DFT results

Cu3NbTeSe3 (R3m)
functional: r²SCAN
dE_g/dP: -20.3 meV/GPa
calculated bandgap volume deformation potential αV: 0.77 eV
calculated change in the smallest direct energy gap per unit volumetric strain: 0.97 eV
B: 37.7 GPa